| Compound | Symmetry | System | Theory | Remark | Result |
|---|---|---|---|---|---|
| RbRhP<sub>2</sub>O<sub>8</sub> | C2/m, no. 12 | - | DFT-r2SCAN | - | hull distance 45 meV atom⁻¹; cohesion energy 4.83 eV atom⁻¹; density 3.66 g/cm3 |
| (01-12)-oriented BiLiF<sub>6</sub> surface | R-3, no. 148 | terminated by half a plane of F, with 2 F and LiBi beneath | DFT-r2SCAN | - | surface energy 0.2 J m⁻² |
| BiCaO<sub>3</sub> | R3, no. 146 | - | r²SCAN + SOC | The undoped crystal's own electrons and holes change the coefficient by 10 μV/K or more up to 10¹⁹ per cm³ at 900 K, and the second set's often at heavier doping and lower temperature too. Those values hang on the gap, and on giving electrons and holes the same relaxation time. r2SCAN usually makes a gap too narrow. HSE06 gives these bands a gap of 1.66 eV | S (undoped, 600 K) -428 μV K⁻¹; S (undoped, 900 K) -312 μV K⁻¹ |
| Zn<sub>11</sub>RhLa | C2/m, no. 12 | - | DFT-r2SCAN | - | bare Drude plasma energy 4.21 eV; minimum unscreened ħω_p over polarizations 3.55 eV; first (lowest) plasmon energy 12.57 eV; −ε<sub>1</sub>/ε<sub>2</sub> at 633 nm 0.25; α<sub>s</sub> (opaque sample) 33 %; light transmittance τ<sub>v</sub> of a 10 nm layer 19 % |